PET-MAD-S 1.6 (machine-learned potential) run on Pb5S2Se2Te (space group No. 12) finished: volume of the unit cell = 589.8 Å³, number of formula units Z = 2
DFT (PBEsol) run on Zn4STe2Se (space group No. 6) finished: volume of the unit cell = 388.4 Å³, number of formula units Z = 2
r2SCAN meta-GGA run on Th2Y (space group No. 187) finished: volume of the unit cell = 387.7 Å³, number of atoms in the cell = 12
r2SCAN meta-GGA run on Ta5WSn2 (space group P-4m2) finished: volume of the unit cell = 145.8 Å³, number of formula units Z = 1
r2SCAN+rVV10 run on Ag2CdC2O6 (space group No. 147) finished: volume of the unit cell = 139.9 Å³, number of formula units Z = 1
SevenNet-0 (machine-learned potential) run on GeHfO4 (space group No. 65) finished: volume of the unit cell = 134.4 Å³, number of formula units Z = 2
r2SCAN+U run on MnCu4Te4 (space group No. 121) finished: volume of the unit cell = 424.4 Å³, number of atoms in the cell = 18, volume per atom = 23.58 Å³
r2SCAN+rVV10 run on chalcopyrite zinc tin antimonide finished: volume of the unit cell (16 atoms) = 497.0 Å³, volume per atom = 31.06 Å³